Calculated properties

When zinc-blende GaSb (F4̄3m, No. 216) is calculated with PET-OMat-S (machine-learned potential), the volume of the unit cell (Z = 4) is 240.2 Å³ and the volume per atom is 30.02 Å³.